Simulation summary

| Crystal | Symmetry | Functional | Result |
|---|---|---|---|
| Th3BC | C2/m | DFT (r2SCAN) | unit cell volume (Z = 4) 445.6 Å³ |
| chromium vanadate | Cc | r2SCAN+U | unit cell volume (Z = 4) 240.2 Å³ |
| PbGe8C | R3m | HISS | unit cell volume (hexagonal axes) 652.4 Å³; number of atoms in the cell 30 |
| CaAc3Mn4O12 | Amm2 | r2SCAN+U | unit cell volume (Z = 2) 484.0 Å³; volume per atom 12.10 Å³ |